Compound; Symmetry; System; Method; Remark; Result
AlAsSe3; C2/m; Te substituting for Se (next to 2 Al and 1 As), 1 in 18; r²SCAN+D3(BJ)-ATM; -; substitution energy E_sub 0.78 eV
YSc3Ir2; Pmc2_1; -; r²SCAN; -; "Vzz at the Y nucleus -1.49 ×10²¹ V/m²; EFG asymmetry parameter η at the Y site 0.88"
Sm2MgSnO6; P2_1/c; -; r²SCAN; 4f levels left out; calculated Eg 4.97 eV
LuHSe; P-6m2; -; HSE; -; "calculated minimum direct energy gap 2.71 eV; calculated band gap including spin-orbit coupling 2.14 eV"
(001)-oriented CrRh2 surface; Cmcm; 10.5 Å film; HSE; doubtful: it includes the strain energy of another functional's geometry; surface energy 2.52 J/m2
brookite titanium(IV) oxide; -; -; r²SCAN; -; mass-specific heat capacity at 300 K 0.702 J/(g K)
Sc3Se3S; I4_132; -; r²SCAN; -; formation energy per atom -2.00 eV per atom
In2Al3P3Sb2; R3m; on the lattice of Ga2Al3P3Sb2; GGA-PBEsol; -; lowest zone-center optical phonon frequency (negative if imaginary) 14.14 cm^-1
Na3GdI6; C2; -; HSE; -; "calculated minimum direct energy gap 4.09 eV; calculated band gap including spin-orbit coupling 3.52 eV"
MgIrGa4; Pmma; -; r²SCAN; -; "elastic modulus c11 177 GPa; elastic modulus c12 60.1 GPa; elastic modulus c13 67.5 GPa; elastic modulus c22 129 GPa; elastic modulus c23 83.7 GPa; elastic modulus c33 152 GPa"
GeIrTe; P2_1/c; valence-band holes; r²SCAN + spin-orbit coupling; The undoped crystal's own electrons and holes change the coefficient by 10 μV/K or more up to 10¹⁸ per cm³ at 900 K, and the second set's often at heavier doping and lower temperature too. Those values hang on the gap, and on giving electrons and holes the same relaxation time. r2SCAN usually makes a gap too narrow. HSE06 gives these bands a gap of 1.32 eV; "thermoelectric power (TEP) at 300 K with doping of 1e+18 per cubic centimetre 505 μV/K; thermoelectric power (TEP) at 300 K with doping of 1e+19 per cubic centimetre 313 μV/K; thermoelectric power (TEP) at 300 K with doping of 1e+20 per cubic centimetre 154 μV/K; thermoelectric power (TEP) at 300 K with doping of 1e+21 per cubic centimetre 58 μV/K"
Ga2Al3PBi4; R3m; -; SevenNet-0 (machine-learned potential); -; lowest zone-center optical phonon frequency (negative if imaginary) 23.97 cm^-1
Rb3TeSe; P-6; -; r²SCAN+rVV10; -; atomic volume 41.3 Å³ per atom
Rb2MoOBr5; I4mm; -; r²SCAN+U+rVV10; -; "minimum molybdenum–oxygen bond distance d_min 1.68 Å; minimum molybdenum–bromine bond distance d_min 2.57 Å; minimum rubidium–bromine bond distance d_min 3.62 Å"
hafnium zirconate; Pc; Y substituting for Zr adjacent to Y substituting for Zr, an ordered alloy; r²SCAN; -; transition level (0/2-) above Ev 0.20 eV
Sr3IrO6; P21/c; -; r²SCAN, with HSE06's ε∞; -; static dielectric constant κ 16.2
pentahydrite (MgSO4·5H2O); -; conduction-band electrons; HSE06 + spin-orbit coupling; -; "thermoelectric power (TEP) at 300 K with doping of 1e+18 per cubic centimetre -407 μV/K; thermoelectric power (TEP) at 300 K with doping of 1e+19 per cubic centimetre -216 μV/K; thermoelectric power (TEP) at 300 K with doping of 1e+20 per cubic centimetre -70 μV/K"
Ca4V3O10; I4/mmm; on the lattice of Sr4V3O10; GGA-PBEsol; -; net magnetic moment μ 0.04 Bohr magnetons per atom
Nd4SnBiON; Pmn2_1; -; SCAN; -; atomic volume 27.5 Å³ per atom
WTe2; R3m; -; HSE; -; calculated Eg (monolayer) 1.46 eV
Sb2AsS2; C2/m; Br substituting for S, site 4i at 0.2 0 0.74; r²SCAN+rVV10 with HSE06 band edges; further charges may be stable; "donor level (+/0) above Ev 0.64 eV; donor level (+/0) below Ec 0.00 eV"
HfNbSi2C4; P3m1; -; mBEEF; -; atomic volume 12.5 Å³ per atom
Ca3Cu3As2Sb; P-62m; -; HSEsol; -; calculated Eg 0.26 eV
Ta2NbMoP4; P3m1; -; PET-MAD-S 1.6 (machine-learned potential); -; lowest zone-center optical phonon frequency (negative if imaginary) 97.92 cm^-1